First-principles data

[r2SCAN+rVV10] triclinic C18H16FeNO3Re (P-1, #2): V/N = 10 Å^3/atom